Simulation summary

With r2SCAN meta-GGA, we obtain for the Li-Mg-Pt-Sn compound LiMgPtSn (F-43m) an energy of the top of the occupied d states of -2.08 eV.